{"formula": "sodium copper zirconium fluoride NaCuZr2F11", "sg": "P-1, triclinic", "xc": "r²SCAN", "Zr a-axis RMS displacement at 298 K [Å]": 0.089, "rms vibrational amplitude of Zr in the b direction at 298 K [Å]": 0.086, "r.m.s. amplitude of thermal vibration of Zr along the c-axis at T = 298 K [Å]": 0.079, "F a-axis RMS displacement at 298 K [Å]": 0.158, "rms vibrational amplitude of F in the b direction at 298 K [Å]": 0.153, "r.m.s. amplitude of thermal vibration of F along the c-axis at T = 298 K [Å]": 0.147}
{"formula": "ZnAlAsS", "sg": "R3m, rhombohedral", "xc": "r²SCAN", "r.m.s. amplitude of thermal vibration of S along the c-axis at T = 298 K [Å]": 0.084, "rms vibrational amplitude of sulfur in a direction perpendicular to c at 298 K [Å]": 0.092}
{"formula": "CaP2S6", "sg": "C2/c, monoclinic", "xc": "r²SCAN", "Ca a-axis RMS displacement at 298 K [Å]": 0.189, "rms vibrational amplitude of Ca in the b direction at 298 K [Å]": 0.142, "r.m.s. amplitude of thermal vibration of Ca along the c-axis at T = 298 K [Å]": 0.174, "P a-axis RMS displacement at 298 K [Å]": 0.108, "rms vibrational amplitude of P in the b direction at 298 K [Å]": 0.133, "r.m.s. amplitude of thermal vibration of P along the c-axis at T = 298 K [Å]": 0.113}
{"formula": "tantalum manganese boride TaMn2B4", "sg": "Immm, orthorhombic", "xc": "r²SCAN", "Ta a-axis RMS displacement at 298 K [Å]": 0.039, "rms vibrational amplitude of Ta in the b direction at 298 K [Å]": 0.040, "r.m.s. amplitude of thermal vibration of Ta along the c-axis at T = 298 K [Å]": 0.043, "Mn a-axis RMS displacement at 298 K [Å]": 0.055, "rms vibrational amplitude of Mn in the b direction at 298 K [Å]": 0.054, "r.m.s. amplitude of thermal vibration of Mn along the c-axis at T = 298 K [Å]": 0.047}
{"formula": "MnScGaS4", "sg": "Pnma", "xc": "r²SCAN", "Ga a-axis RMS displacement at 298 K [Å]": 0.099, "rms vibrational amplitude of Ga in the b direction at 298 K [Å]": 0.103, "r.m.s. amplitude of thermal vibration of Ga along the c-axis at T = 298 K [Å]": 0.080, "S a-axis RMS displacement at 298 K [Å]": 0.095, "rms vibrational amplitude of S in the b direction at 298 K [Å]": 0.096, "r.m.s. amplitude of thermal vibration of S along the c-axis at T = 298 K [Å]": 0.090}
{"formula": "lithium technetium oxide Li5TcO6", "sg": "C2/m, monoclinic", "xc": "r²SCAN", "Li a-axis RMS displacement at 298 K [Å]": 0.120, "rms vibrational amplitude of Li in the b direction at 298 K [Å]": 0.111, "r.m.s. amplitude of thermal vibration of Li along the c-axis at T = 298 K [Å]": 0.120, "Tc a-axis RMS displacement at 298 K [Å]": 0.060, "rms vibrational amplitude of Tc in the b direction at 298 K [Å]": 0.060, "r.m.s. amplitude of thermal vibration of Tc along the c-axis at T = 298 K [Å]": 0.062}
{"formula": "NH4Al(CO3)(OH)2", "sg": "Pnma, orthorhombic", "xc": "r2SCAN+rVV10", "O a-axis RMS displacement at 298 K [Å]": 0.094, "rms vibrational amplitude of O in the b direction at 298 K [Å]": 0.140, "r.m.s. amplitude of thermal vibration of O along the c-axis at T = 298 K [Å]": 0.093}
{"formula": "CaScO(BO3)", "sg": "Pnma, orthorhombic", "xc": "r²SCAN", "B a-axis RMS displacement at 298 K [Å]": 0.073, "rms vibrational amplitude of B in the b direction at 298 K [Å]": 0.077, "r.m.s. amplitude of thermal vibration of B along the c-axis at T = 298 K [Å]": 0.078, "O a-axis RMS displacement at 298 K [Å]": 0.082, "rms vibrational amplitude of O in the b direction at 298 K [Å]": 0.093, "r.m.s. amplitude of thermal vibration of O along the c-axis at T = 298 K [Å]": 0.098}
{"formula": "silver chromium zirconium sulfide AgCrZrS4", "sg": "Imma, orthorhombic", "xc": "r²SCAN", "Zr a-axis RMS displacement at 298 K [Å]": 0.132, "rms vibrational amplitude of Zr in the b direction at 298 K [Å]": 0.116, "r.m.s. amplitude of thermal vibration of Zr along the c-axis at T = 298 K [Å]": 0.116, "S a-axis RMS displacement at 298 K [Å]": 0.093, "rms vibrational amplitude of S in the b direction at 298 K [Å]": 0.103, "r.m.s. amplitude of thermal vibration of S along the c-axis at T = 298 K [Å]": 0.097}
{"formula": "Na2GeO3", "sg": "Cmc2_1, orthorhombic", "xc": "r²SCAN", "Na a-axis RMS displacement at 298 K [Å]": 0.109, "rms vibrational amplitude of Na in the b direction at 298 K [Å]": 0.113, "r.m.s. amplitude of thermal vibration of Na along the c-axis at T = 298 K [Å]": 0.114, "Ge a-axis RMS displacement at 298 K [Å]": 0.082, "rms vibrational amplitude of Ge in the b direction at 298 K [Å]": 0.079, "r.m.s. amplitude of thermal vibration of Ge along the c-axis at T = 298 K [Å]": 0.075}
{"formula": "K3Ca2RuO6", "sg": "C2/m", "xc": "r²SCAN", "Ru a-axis RMS displacement at 298 K [Å]": 0.059, "rms vibrational amplitude of Ru in the b direction at 298 K [Å]": 0.059, "r.m.s. amplitude of thermal vibration of Ru along the c-axis at T = 298 K [Å]": 0.066, "O a-axis RMS displacement at 298 K [Å]": 0.080, "rms vibrational amplitude of O in the b direction at 298 K [Å]": 0.080, "r.m.s. amplitude of thermal vibration of O along the c-axis at T = 298 K [Å]": 0.083}
{"formula": "BaSr2(PO4)2", "sg": "R-3m, rhombohedral", "xc": "r²SCAN", "r.m.s. amplitude of thermal vibration of O along the c-axis at T = 298 K [Å]": 0.087, "rms vibrational amplitude of oxygen in a direction perpendicular to c at 298 K [Å]": 0.105}
{"formula": "alpha-Zn3(PO4)2", "sg": "C2/c", "xc": "r²SCAN", "O a-axis RMS displacement at 298 K [Å]": 0.113, "rms vibrational amplitude of O in the b direction at 298 K [Å]": 0.111, "r.m.s. amplitude of thermal vibration of O along the c-axis at T = 298 K [Å]": 0.121}
{"formula": "SrCaZnAsP", "sg": "Cmc2_1, orthorhombic", "xc": "r²SCAN", "Sr a-axis RMS displacement at 298 K [Å]": 0.097, "rms vibrational amplitude of Sr in the b direction at 298 K [Å]": 0.094, "r.m.s. amplitude of thermal vibration of Sr along the c-axis at T = 298 K [Å]": 0.128, "Ca a-axis RMS displacement at 298 K [Å]": 0.092, "rms vibrational amplitude of Ca in the b direction at 298 K [Å]": 0.103, "r.m.s. amplitude of thermal vibration of Ca along the c-axis at T = 298 K [Å]": 0.085}
{"formula": "calcium palladium silicide CaPdSi", "sg": "P2_1/c, monoclinic", "xc": "r²SCAN", "Ca a-axis RMS displacement at 298 K [Å]": 0.097, "rms vibrational amplitude of Ca in the b direction at 298 K [Å]": 0.096, "r.m.s. amplitude of thermal vibration of Ca along the c-axis at T = 298 K [Å]": 0.104, "Pd a-axis RMS displacement at 298 K [Å]": 0.089, "rms vibrational amplitude of Pd in the b direction at 298 K [Å]": 0.109, "r.m.s. amplitude of thermal vibration of Pd along the c-axis at T = 298 K [Å]": 0.086}
{"formula": "Ca2NbWO6", "sg": "P21/c", "xc": "r2SCAN+U", "Ca a-axis RMS displacement at 298 K [Å]": 0.084, "rms vibrational amplitude of Ca in the b direction at 298 K [Å]": 0.080, "r.m.s. amplitude of thermal vibration of Ca along the c-axis at T = 298 K [Å]": 0.087, "Nb a-axis RMS displacement at 298 K [Å]": 0.057, "rms vibrational amplitude of Nb in the b direction at 298 K [Å]": 0.055, "r.m.s. amplitude of thermal vibration of Nb along the c-axis at T = 298 K [Å]": 0.056}
{"formula": "LaMg2Ni", "sg": "Cmcm", "xc": "r²SCAN", "Ni a-axis RMS displacement at 298 K [Å]": 0.124, "rms vibrational amplitude of Ni in the b direction at 298 K [Å]": 0.136, "r.m.s. amplitude of thermal vibration of Ni along the c-axis at T = 298 K [Å]": 0.109}
{"formula": "thallium manganese fluoride TlMnF4", "sg": "C2/c, monoclinic", "xc": "r2SCAN+U", "Tl a-axis RMS displacement at 298 K [Å]": 0.164, "rms vibrational amplitude of Tl in the b direction at 298 K [Å]": 0.140, "r.m.s. amplitude of thermal vibration of Tl along the c-axis at T = 298 K [Å]": 0.184, "Mn a-axis RMS displacement at 298 K [Å]": 0.099, "rms vibrational amplitude of Mn in the b direction at 298 K [Å]": 0.092, "r.m.s. amplitude of thermal vibration of Mn along the c-axis at T = 298 K [Å]": 0.095}
{"formula": "W-Ga compound W2Ga5", "sg": "P4/mbm, tetragonal", "xc": "r²SCAN", "r.m.s. amplitude of thermal vibration of W along the c-axis at T = 298 K [Å]": 0.065, "rms vibrational amplitude of tungsten in a direction perpendicular to c at 298 K [Å]": 0.060, "r.m.s. amplitude of thermal vibration of Ga along the c-axis at T = 298 K [Å]": 0.081, "rms vibrational amplitude of gallium in a direction perpendicular to c at 298 K [Å]": 0.090}
{"formula": "barium zinc germanide BaZnGe", "sg": "P6_3/mmc, hexagonal", "xc": "r²SCAN", "r.m.s. amplitude of thermal vibration of Ba along the c-axis at T = 298 K [Å]": 0.108, "rms vibrational amplitude of barium in a direction perpendicular to c at 298 K [Å]": 0.107, "r.m.s. amplitude of thermal vibration of Zn along the c-axis at T = 298 K [Å]": 0.107, "rms vibrational amplitude of zinc in a direction perpendicular to c at 298 K [Å]": 0.101, "r.m.s. amplitude of thermal vibration of Ge along the c-axis at T = 298 K [Å]": 0.127, "rms vibrational amplitude of germanium in a direction perpendicular to c at 298 K [Å]": 0.091}
{"formula": "copper magnesium scandium selenide CuMgScSe3", "sg": "Cmcm, orthorhombic", "xc": "r²SCAN", "Cu a-axis RMS displacement at 298 K [Å]": 0.131, "rms vibrational amplitude of Cu in the b direction at 298 K [Å]": 0.124, "r.m.s. amplitude of thermal vibration of Cu along the c-axis at T = 298 K [Å]": 0.119, "Mg a-axis RMS displacement at 298 K [Å]": 0.131, "rms vibrational amplitude of Mg in the b direction at 298 K [Å]": 0.143, "r.m.s. amplitude of thermal vibration of Mg along the c-axis at T = 298 K [Å]": 0.182}
{"formula": "Cu2BeGeS4", "sg": "I-42m", "xc": "r²SCAN", "r.m.s. amplitude of thermal vibration of S along the c-axis at T = 298 K [Å]": 0.084, "rms vibrational amplitude of sulfur in a direction perpendicular to c at 298 K [Å]": 0.085}
{"formula": "sodium iron arsenide NaFeAs", "sg": "P4/nmm, tetragonal", "xc": "r²SCAN", "r.m.s. amplitude of thermal vibration of Na along the c-axis at T = 298 K [Å]": 0.121, "rms vibrational amplitude of sodium in a direction perpendicular to c at 298 K [Å]": 0.125, "r.m.s. amplitude of thermal vibration of Fe along the c-axis at T = 298 K [Å]": 0.095, "rms vibrational amplitude of iron in a direction perpendicular to c at 298 K [Å]": 0.091, "r.m.s. amplitude of thermal vibration of As along the c-axis at T = 298 K [Å]": 0.097, "rms vibrational amplitude of arsenic in a direction perpendicular to c at 298 K [Å]": 0.087}
{"formula": "sodium strontium gallium phosphide Na3Sr3GaP4", "sg": "P6_3mc, hexagonal", "xc": "r2SCAN+rVV10", "r.m.s. amplitude of thermal vibration of P along the c-axis at T = 298 K [Å]": 0.099, "rms vibrational amplitude of phosphorus in a direction perpendicular to c at 298 K [Å]": 0.097}